Formula, Space group, Theory, Result
InSiS3, R-3, DFT (r2SCAN), "cell volume (hexagonal axes, 30 atoms) 684.0 Å³"
Al2CoRu, P4/mmm, DFT-LDA, cell volume 48.14 Å³; number of formula units Z 1
Cs2Mg2PAs, P4mm, mBEEF, cell volume 185.7 Å³; number of atoms in the cell 6
Mn7K6Sb3O18, P-1, r²SCAN+U, cell volume (Z = 2) 939.1 Å³
Fe3MnGeSi3, R3, DFT (r2SCAN), "cell volume (hexagonal axes, Z = 3) 280.6 Å³"
TeSe5, C2, PET-OMAD-S (machine-learned potential), cell volume (Z = 2) 303.6 Å³; volume per atom 25.30 Å³
Ga2AsCl, P-6m2, DFT-LDA, cell volume (8 atoms) 219.3 Å³
SrZnPF, P4/nmm, DFT (r2SCAN), cell volume 145.5 Å³; number of atoms in the cell 8
B3N2P, I-4m2, DFT (r2SCAN), cell volume (12 atoms) 91.98 Å³
CsCaSbCl6, P312, optB88-vdW, cell volume (Z = 1) 315.7 Å³
ZnNiNbY, Pm, DFT (PBE), cell volume (4 atoms) 72.94 Å³
Bi, Fm-3m, DFT (r2SCAN), cell volume (4 atoms) 125.5 Å³; volume per atom 31.39 Å³